DFT results

crystal & space group & method & conventional cell volume [Å³] & number of atoms in the cell \\
\hline
cubic NiCo$_{3}$ & Pm$\bar{3}$m, #221 & MEAM (force field) & 43.99 & 4 \\